TiTaMnPt (F4̄3m, #216) | DFT (PBEsol) | unit-cell volume (Z = 4) 236.2 Å³ | volume per atom 14.76 Å³